{"formula": "Cs2SrPuO6", "sg": "Fm-3m", "xc": "r2SCAN meta-GGA", "11 component of the elastic stiffness tensor in Voigt notation [GPa]": 120, "12 component of the elastic stiffness tensor in Voigt notation [GPa]": 40.0, "44 component of the elastic stiffness tensor in Voigt notation [GPa]": 30.8}
{"formula": "tetragonal CePd2P2", "sg": "No. 139", "xc": "r2SCAN meta-GGA", "DOS(E_F) [per eV per atom]": 0.33}
{"formula": "NbMn4Si2", "sg": "P42/mnm", "xc": "r2SCAN meta-GGA", "heat of formation [eV per atom]": -0.28}
{"formula": "Hf(AsO4)F", "sg": "C2/m", "case": "at 600 K", "xc": "r2SCAN meta-GGA", "50% quantile of the κ_L-weighted phonon frequency distribution for a 100 nm grain size [cm^-1]": 68, "90% quantile of the κ_L-weighted phonon frequency distribution for a 100 nm grain size [cm^-1]": 386}
{"formula": "tetragonal Pd5Cu4Ga", "sg": "No. 123", "xc": "r2SCAN meta-GGA", "4d orbital population per Pd atom (occupied states)": 9.4, "mean energy of the filled palladium 4d states measured from the Fermi level [eV]": -2.91, "3d orbital population per Cu atom (occupied states)": 9.8, "mean energy of the filled copper 3d states measured from the Fermi level [eV]": -2.08, "4s orbital population per Ga atom (occupied states)": 1.0, "mean energy of the filled gallium 4s states measured from the Fermi level [eV]": -7.74}
{"formula": "tetragonal Pt2PdIn", "sg": "No. 119", "xc": "r2SCAN meta-GGA", "5p orbital population per In atom (occupied states)": 2.1, "mean energy of the filled indium 5p states measured from the Fermi level [eV]": -4.18}
{"formula": "Nb2O5(001) (C2/c)/InGaP2(100) (P-4m2) [zincblende (110)] junction", "xc": "r2SCAN+rVV10 with HSE06 band edges", "valence band offset ΔE_v (positive if lower in InGaP2) [eV]": -2.88, "conduction band offset ΔE_c (positive if lower in InGaP2) [eV]": -0.556}
{"formula": "monoclinic BaAlNbO5", "sg": "No. 15", "case": "Ti at the Nb position", "xc": "r2SCAN with HSE06 band edges", "remark": "further charges may be stable", "PL FWHM (300 K, electron capture, initial charge 0) [eV]": 0.71}
{"formula": "palmierite-type Sr3V2O8(01-15) surface", "case": "O-terminated, with 2 O beneath, from the bulk band edges", "xc": "r2SCAN meta-GGA", "E_vac − E_VBM [eV]": 6.81}
{"formula": "tetragonal ZnBeTe2", "sg": "No. 115", "case": "hole transport", "xc": "r2SCAN + spin-orbit coupling", "Seebeck coefficient at room temperature and a carrier concentration of 1e+18 cm⁻³ [μV K⁻¹]": 374, "Seebeck coefficient at room temperature and a carrier concentration of 1e+19 cm⁻³ [μV K⁻¹]": 203, "Seebeck coefficient at room temperature and a carrier concentration of 1e+20 cm⁻³ [μV K⁻¹]": 98, "Seebeck coefficient at room temperature and a carrier concentration of 1e+21 cm⁻³ [μV K⁻¹]": 29}
{"formula": "HfPdAgSi2", "sg": "I-4m2", "xc": "GGA-PBEsol", "elastic stiffness coefficient c33 [GPa]": 251.9, "elastic stiffness coefficient c44 [GPa]": 53.90, "direction-averaged ω_p [eV]": 4.454, "free-carrier plasma energy in the ab plane [eV]": 4.361, "intraband plasma frequency ω_p (E ∥ c) [eV]": 4.634, "direction-averaged ρλ [10⁻¹⁶ Ω m²]": 15.40}
{"formula": "Cu(111) on W2C(101) (ζ-Fe2N structure)", "xc": "r2SCAN+rVV10", "interfacial work of separation [J m⁻²]": 3.44, "W_ad (capped at 2γ_metal) [J m⁻²]": 3.44, "interface distance d_int [Å]": 1.76}